When the Ti(10-10)/BiCuS₂(001) interface is calculated with r2SCAN+rVV10, the minimum atom–atom distance between film and substrate is 2.30 Å and the potential step due to the interface dipole is -1.13 eV.